First-principles data

| Formula | Symmetry | Theory | Incompressibility [GPa] |
|---|---|---|---|
| Cs2TeSe4 | C2/m | r2SCAN+rVV10 | 19 |
| S3 Sb1 Sc4 | No. 194 | r2SCAN | 95 |